Computed values

Q: What does r2SCAN give for trigonal La9Sn3C2 (space group P-3m1)?
A: The avg. Bader charge (La) is 1.09 e, the avg. Bader charge (Sn) is -1.97 e and the avg. Bader charge (C) is -1.95 e.

Task: estimate the r2SCAN result for rhombohedral Zn2ScSbO6 (space group R3).
Answer: mean atomic volume 11 Å³ per atom

Q: What does r2SCAN give for HfZrNi4B4 (space group Cmmm) (+2.4% shear strain between [001] and [010])?
A: The wavenumber of the lowest-lying optical phonon at the Brillouin zone centre (negative if imaginary) is 145.6 1/cm.

Q: What does r2SCAN give for Ba3RuO6 (space group P21/c)?
A: The magnetic moment per atom is 0.0 μ_B/atom.

Task: estimate the HSE06 with spin-orbit coupling result for orthorhombic K4Pd2TeSe2S (space group Pmm2).
Answer: HSE06+SOC band gap 1.21 eV, HSE06 spin-splitting energy ΔE at the VBM 222 meV, CB-edge spin splitting Δc from HSE06 17 meV, valley splitting energy at the top of the valence band with the HSE06 hybrid functional 0.000 meV and HSE06 lowest direct band gap minus fundamental band gap, both including spin–orbit coupling 0.86 eV

Task: estimate the SevenNet-0 (machine-learned potential) result for trigonal MnNi3Ga2 (space group P-3m1) (+0.75% (0001) biaxial strain).
Answer: mean atomic volume 12 Å³ per atom

Task: estimate the PBEsol+DMFT result for monoclinic Rh2Co (space group C2/m) (uniaxial [010] strain of -0.75%).
Answer: calculated band gap 0.0 eV

Task: estimate the r²SCAN+U result for manganostibite (Mn7SbO8(AsO4)).
Answer: elastic shear modulus 48 GPa and elastic modulus 129 GPa

Task: estimate the revPBE result for monoclinic HfO2 (space group P2_1/c).
Answer: heat of formation -3.3 eV per atom
Experiment gives it a formation enthalpy of -1144.7 kJ/mol (monoclinic, 298 K).

Task: estimate the MACE-MPA-0 (machine-learned potential) result for rhombohedral Ga2B2N3Sb (space group R3m).
Answer: wavenumber of the lowest-lying optical phonon at the Brillouin zone centre (negative if imaginary) -135.7 1/cm

Q: What does r2SCAN give for a-WNiN (atomic ratio W:Ni:N = 58:28:14) (remark: a learned potential made the glass)?
A: The density (d) is 15.554 g cm⁻³, the ⟨CN⟩ is 11.216, the average nearest-neighbor bond length is 2.660 Å and the formation energy is 0.160 eV per atom.

Q: What does r²SCAN+rVV10 with HSE06 band edges give for hexagonal Ta2AlC(0001) on top of hexagonal GaN(10-10) (remark: this method failed a lab check: a barrier's change between two metals on one substrate)?
A: The n-type barrier height is 1.04 eV and the p-type barrier height is 2.16 eV.

Task: estimate the r²SCAN+rVV10 result for monoclinic C2H10CdCl4N2(010) surface (space group P2_1/c) (HCl-terminated, with H beneath, from the bulk band edges).
Answer: E_vac − E_VBM 7.0 eV

Q: What does r²SCAN+U give for Li2CrTiO4 (space group Pnma)?
A: The magnetic moment per atom is 0.2 μ_B/atom.

Task: estimate the r²SCAN+U shifted to the HSE06 gap result for triclinic NiFe3V2(PO4)6 (space group P1).
Answer: long-wavelength refractive index 1.95, high-frequency relative permittivity 3.81, refractive index n (λ = 589 nm) 2.06, double refraction at long wavelengths 0.063, optical anisotropy Δn (589 nm) 0.217 and photon energy at which the direct absorption coefficient reaches 1 μm⁻¹ 1.86 eV

Task: estimate the r2SCAN result for monoclinic K5NpO6 (space group C2/m).
Answer: mean atomic volume 18 Å³ per atom

Task: estimate the PBEsol result for orthorhombic CrRu2ZnHg (space group Pmmn).
Answer: wavenumber of the lowest-lying optical phonon at the Brillouin zone centre (negative if imaginary) 20.09 1/cm

Q: What does HSE06+SOC give for monoclinic As2Se2S (space group C2/m)?
A: The undoped Seebeck coefficient at 600 K is -569 μV/K and the undoped Seebeck coefficient at 900 K is -398 μV/K.

Q: What does r2SCAN give for rhombohedral Al7S10 (space group R32)?
A: The n(Al 3p) per atom summed over filled states is 1.6, the n(S 3p) per atom summed over filled states is 4.7 and the centroid of the occupied S 3p PDOS (E_VBM = 0) is -2.78 eV.

Task: estimate the r²SCAN+rVV10 result for rhombohedral Ba2PI (space group R-3m).
Answer: B/G ratio 1.80, longitudinal sound velocity vL 3.38 km/s, speed of sound (transverse waves) 1.91 km/s, mean sound speed 2.13 km/s, Debye temperature (ΘD) 185 K and amorphous limit of the lattice thermal conductivity 0.34 W/m-K

Q: What does r2SCAN give for tetragonal Zr4Pd4In2BiSb (space group I-4) ((001) biaxial strain, ε∥ = +1.5%, ε⊥ = 0)?
A: The calculated minimum direct band gap is 0.483 eV.

Task: estimate the r²SCAN+rVV10 with HSE06 band edges result for K vacancy in K2Au2SnS4 (space group P-1) (site 2i at 0.03 0.26 0.08) (remark: further charges may be stable).
Answer: emission FWHM at 300 K for electron capture in charge state 0 0.52 eV

Q: What does r²SCAN+SOC give for rhombohedral LaTa2Co9 (space group R-3m)?
A: The tantalum orbital moment m_orb for S ∥ a is -0.012 μ_B.

Task: estimate the r²SCAN+U result for Cu8Fe2O5(PO4)4 (space group C2).
Answer: C44 57.4 GPa, C55 59.9 GPa, C66 49.3 GPa, C15 -16.9 GPa, C25 -9.8 GPa and C35 -8.7 GPa

Task: estimate the r2SCAN result for tetragonal PtCu4 (space group I4/m).
Answer: net transport spin polarization along the majority-spin direction 0.00 %, lowest plasma frequency ωp along any direction 6.53 eV, intraband plasma frequency maximised over crystal directions 6.75 eV, resistivity–mean free path product 9.5 10⁻¹⁶ Ω m², ρλ along the best axis 9.2 10⁻¹⁶ Ω m² and highest ρλ among the transport axes 10.0 10⁻¹⁶ Ω m²

Task: estimate the r²SCAN+U result for rhombohedral Sr6Ni5O15 (space group R32).
Answer: elastic shear modulus 56 GPa and elastic modulus 146 GPa

Task: estimate the r²SCAN+rVV10 result for the interface between V(110) and orthorhombic perovskite-type LaScO3(100) (remark: this method failed a lab check: a work of adhesion's change between two substrates).
Answer: ideal work of separation (W_sep) 2.46 J/m², adhesion work (no more than twice the surface energy of the metal) 2.46 J/m² and contact angle (CA) 99 degrees

Q: What does r²SCAN+rVV10 give for KLiY2Se4 (space group Cmcm)?
A: The modulus of the lithium nuclear quadrupole coupling e²Qq/h is 0.062 MHz, the position of the highest-frequency peak in the lithium NQR spectrum is 0.035 MHz, the electric field gradient Vzz at Y is -1.58 ×10²¹ V/m² and the Y-site field-gradient asymmetry parameter is 0.90.

Q: What does HSE06 give for CrTa2O5N (space group Cmmm)?
A: The max abs(m) in Cr atomic spheres is 2.47 μ_B.

Q: What does r²SCAN+rVV10 give for C11H4O3S2 (space group P21)?
A: The n(S 3p) per atom summed over filled states is 3.6 and the centroid of the occupied S 3p PDOS (E_VBM = 0) is -4.01 eV.

Task: estimate the r2SCAN result for Cu2MnGaSe4 (space group I-42m).
Answer: elastic shear modulus 19.1 GPa, elastic modulus 52.2 GPa, Poisson ratio (ν) 0.37, theoretical density 5.34 g cm⁻³, K 65.1 GPa and AU 0.93

Task: estimate the PBEsol result for orthorhombic Ga5Al2N7 (space group Imm2).
Answer: static dielectric constant κ 10